DFT results

SCAN predicts that MnCo [P4/mmm, #123] (remark: other calculations of this phase find no net moment) has a total spin moment of 2.47 μB/formula unit.